First-principles data

Within GGA-PBEsol, Nb3Te in Pm-3n is found to have a DOS near EF (about ±0.4 eV) of 0.508 states/eV per atom, an arithmetic mean of the Voigt and Reuss shear moduli of 96.45 GPa, a Young's modulus E in the Hill approximation of 246.2 GPa, a C11 of 330.0 GPa, a C12 of 110.1 GPa and a C44 of 88.37 GPa.

Within GGA-PBEsol, ScPt12Sn3 in P4/mmm is found to have a DOS near EF (about ±0.4 eV) of 0.425 states/eV per atom.

Zr2VCo2Cu in C2/m was studied in r²SCAN, where its DOS near EF (about ±0.4 eV) equals 1.004 states/eV per atom.

Within rev-vdW-DF2, ZrI2 in R-3 is found to have a DOS near EF (about ±0.4 eV) of 0.670 states/eV per atom and a relative energy E_rel (reference: R3m structure) of 80.43 meV per atom.

Within HSE, Mo substituting for W (next to 8 Al and 4 Co) in W4CoCuAl10 in P4/mmm (25% Mo) is found to have a DOS near EF (about ±0.4 eV) of 0.109 states/eV per atom, a spin polarisation of the electronic states near the Fermi level of -10.94 %, a total spin magnetic moment of the cell of 2.14 μ_B and a largest local spin magnetic moment μ_spin of 2.016 μ_B.

hexagonal Laves phase ZrV2 was studied in GGA-PBEsol, where its DOS near EF (about ±0.4 eV) equals 1.553 states/eV per atom.

CoNi in P4/nmm was studied in r2SCAN+rVV10, where its DOS near EF (about ±0.4 eV) equals 0.954 states/eV per atom, its spin polarisation of the electronic states near the Fermi level equals -72.87 % and its largest local spin magnetic moment μ_spin equals 1.914 μ_B. Measurements on CoNi (Fm-3m) find an ordered moment of 1.8 μB (for Co, neutron diffraction).

Within HSE12s, Mg2Rh2Ge in C2/m is found to have a DOS near EF (about ±0.4 eV) of 0.336 states/eV per atom.

Within optPBE-vdW, La3GeS2 in P-3m1 is found to have a DOS near EF (about ±0.4 eV) of 0.551 states/eV per atom.

Within GGA-PBEsol, Sn3Cd3Se5Te in P4mm (with the lattice vectors of Sn3Ge3Se5Te) is found to have a DOS near EF (about ±0.4 eV) of 0.198 states/eV per atom.

FeIrO4 in I41md was studied in HSE, where its DOS near EF (about ±0.4 eV) equals 0.016 states/eV per atom and its largest local spin magnetic moment μ_spin equals 1.792 μ_B.

MoRuSi in Pnma was studied in WC, where its DOS near EF (about ±0.4 eV) equals 0.826 states/eV per atom.

Within GGA-PBEsol, Pd9Te16N2 in R3m (far pair) is found to have a DOS near EF (about ±0.4 eV) of 0.528 states/eV per atom and a binding energy Eb of the defect pair (negative for attraction) of -0.117 eV.

Within LAK, TaWMo2S8 in P3m1 (+1.5% biaxial strain in the (0001) plane, other dimensions held) is found to have a DOS near EF (about ±0.4 eV) of 0.176 states/eV per atom.

A neutral zinc-site vacancy (V_Zn) (next to 7 Ca, 1 Sr and 6 Zn) in SrCa5Zn6 in C2/m (36-atom supercell) was studied in HSE, where its DOS near EF (about ±0.4 eV) equals 0.572 states/eV per atom.

ScRhCoCd in Imm2 was studied in r²SCAN, where its DOS near EF (about ±0.4 eV) equals 0.741 states/eV per atom, its spin polarisation of the electronic states near the Fermi level equals -44.44 % and its largest local spin magnetic moment μ_spin equals 1.496 μ_B.